Computed values

We ran PBEsol, with HSE06's band energies on RbSnP (P63mc) and found that its percentage of hole resistivity due to acoustic phonon scattering (rounded to the nearest 5%) is 20 %, its momentum scattering time of holes is 23 fs, its c-axis hole mobility (tetragonal, trigonal or hexagonal crystal) is 210 cm²/Vs, its hole mobility along the highest-mobility axis (full matrix elements) is 210 cm²/Vs, its abs(S) at n_h = 10¹⁸ cm⁻³ (same model) is 440 μV K⁻¹ and its HSE06 valence-band density-of-states mass is 0.84 mₑ.